* HfZrO4 (HZO) in P21/c: PET-MAD-S 1.6 (machine-learned potential) cell volume 152.3 Å³, number of atoms in the cell 12
* Ge4MgO9 in C2: rigid-ion Morse (force field) volume of the conventional unit cell (28 atoms) 355.5 Å³
* hawleyite (cadmium sulphide): DFT (LDA) unit cell volume 195.3 Å³, number of formula units Z 4
* B2IrTa5 in I4/mcm: DFT (PBE) volume of the unit cell (Z = 4) 469.4 Å³
* Co8Ni8Si7Ti6 in Fm-3m: DFT (PBE) cell volume (Z = 4) 1379 Å³
* NiSc3Zn2 in P4/mmm: DFT (LDA) unit cell volume (6 atoms) 98.35 Å³
* beta-Cr2N in P-31m: SCAN+rVV10 cell volume (9 atoms) 85.13 Å³, volume per atom 9.459 Å³
* AlCa4Zn2 in R-3m: DFT (r2SCAN) unit cell volume (hexagonal axes, Z = 3) 585.8 Å³